First-principles data

Crystal  Space group  Case  Method  Remark  Result  measured
AuBO₃  P2₁/c, no. 14  -  HSE06  -  computed electronic band gap 2.7 eV  -
cubic barium plumbate  -  -  r²SCAN  -  nearest-neighbour bond length d(Pb–O) 2.15 angstrom; nearest-neighbour bond length d(Ba–O) 3.03 angstrom  -
Ru(0001)/Al₂O₃(0001) (corundum structure)  -  -  r2SCAN+rVV10 with HSE06 band edges  -  barrier height ΦBn 5.38 eV  -
chalcopyrite CdSiAs2  I-42d  -  r²SCAN  -  computed electronic band gap 1.1 eV  band gap = 1.55 eV (chalcopyrite, 298 K, direct)
Ti₄NbZn₃  Pmmm, no. 47  -  r²SCAN  -  DOS at EF 0.70 per eV per atom  -
Co₆Ga  R3̄, no. 148  -  r²SCAN  -  D_calc 8.96 g/cm³; cohesive energy Ec 4.47 eV per atom; density of states at the Fermi level 0.64 per eV per atom  -
Zr₅SiSb₂  I4/mcm, no. 140  -  r²SCAN  -  interband ε2 at 3 eV 13; interband ε2 at 5 eV 11  -
PbSnTe₂  R3̄m, no. 166  -  r2SCAN+rVV10  -  heat of formation -0.4 eV per atom  -
K₂S(110) (Fm3̄m) on an InP(110) (F4̄3m) substrate  -  -  r2SCAN+rVV10 with HSE06 band edges  -  ΔEv (K₂S relative to InP) -1.19 eV; ΔEc (K₂S relative to InP) 0.783 eV  -
MgZnSSe  R3m  at 1.5 GPa  LDA  -  computed direct gap Eg,dir 1.497 eV  -
LaNiAl₃  I4mm, no. 107  -  r²SCAN  -  average QTAIM atomic volume of La 22.3 Å³; average QTAIM atomic volume of Ni 26.5 Å³; average QTAIM atomic volume of Al 15.8 Å³  -
Ga₂GeTe₄  I4̄, no. 82  -  r2SCAN+rVV10 shifted to the HSE06 gap  -  index of refraction at 589 nm for light polarized perpendicular to the c-axis 3.32; refractive index at 589 nm for light polarized along c 3.04  -
CsGeO₆I  P312, no. 149  -  PBEsol+D3(BJ)  without LO-TO splitting  highest phonon wavenumber at q = 0 (without LO–TO splitting) 688 cm-1  -
SrPuGe  P4/nmm, no. 129  -  r²SCAN  -  interband ε2 at 0.5 eV 22; interband ε2 at 0.75 eV 20; interband ε2 at 1 eV 14; interband ε2 at 1.25 eV 11; interband ε2 at 1.5 eV 11; interband ε2 at 2 eV 9.9  -